Within rigid-ion Morse (force field), SrSnO3 [P4/mbm] is found to have a cell volume V (10 atoms) of 133.9 Å³.

SrZn2Sn2 [I4/mmm] was studied in DFT (PBEsol), where its unit-cell volume equals 236.0 Å³ and its number of formula units Z equals 2.

PdPt4SnP [P4/mmm] was studied in DFT (r2SCAN), where its volume of the unit cell equals 110.5 Å³, its number of formula units Z equals 1 and its volume per atom equals 15.79 Å³.

Within DFT (PBE), Hf2CoP [P21/m] is found to have a cell volume V of 129.4 Å³ and a number of atoms in the cell of 8.